When Cu3FeRh4O9 (space group P-6m2) is calculated with r2SCAN+U, the unit cell volume is 196.9 Å³ and the number of formula units Z is 1.
When monoclinic Li1 Nb3 O8 (space group P21/c) is calculated with r2SCAN+rVV10, the cell volume (Z = 4) is 543.4 Å³.
We ran PBEsol+SOC on tetragonal In1 La2 Mg1 Ni1 (space group P4/mmm) and found that its unit cell volume is 135.3 Å³, its number of atoms in the cell is 5 and its volume per atom is 27.06 Å³.
We ran r2SCAN+rVV10 on monoclinic In2 O4 W1 (space group C2) and found that its volume of the conventional unit cell is 522.2 Å³, its number of formula units Z is 4 and its volume per atom is 18.65 Å³.